DFT-HSE06 run on Sr2LiNH2 (space group No. 62) finished: calculated direct gap E_g^dir = 2.49 eV
DFT-r2SCAN run on OsIF5 (space group No. 12) finished: ρ = 5.08 g/cm^3, energy above the lowest-energy combination of other phases = 53 meV per atom, energy of cohesion = 3.58 eV/atom
rev-vdW-DF2 run on PbGe2Br3Cl3 (space group No. 157) finished: ρ = 4.47 g/cm^3, energy above the lowest-energy combination of other phases = 34 meV per atom
r2SCAN+U run on Ca2Fe2O5 (dicalcium ferrite) (space group No. 5) finished: ρ = 3.72 g/cm^3; vs experiment: Ca2Fe2O5 (Pnma): density = 4.01 g/cm³